## SrZn₂As₂ [P3̄m1]
r2SCAN+rVV10 results
binding energy of a hydrogen-like donor: 13.1 meV
static permittivity that screens a point charge: 17.7